First-principles data

DFT (r2SCAN) gives tetragonal BaB₂C₂ (P4/mbm, #127) a density of states at the Fermi level of 0.043 per eV per atom.

DFT (r2SCAN) predicts that tetragonal Ni₆RhZn intermetallic (P4/mmm, #123) has a ρλ product along the least favorable axis of 11.1 ×10⁻¹⁶ Ω m² and a transport spin polarization Pt of 55 %.